Simulation summary

When HfTi3N4 [Cmmm] is calculated with DFT-r2SCAN, the average volume per atom is 10.1 A^3/atom. We ran DFT-r2SCAN on Sr2Ni3IrSn4 [P-4m2] and found that its average volume per atom is 21.0 A^3/atom. We ran DFT-PBEsol on Ta2TiAlN2 [P4/nmm] and found that its average volume per atom is 12.2 A^3/atom. When Ag5Au2 [I4/mmm] (ε_biax = -1% in the (100) plane) is calculated with DFT-r2SCAN, the average volume per atom is 17.2 A^3/atom.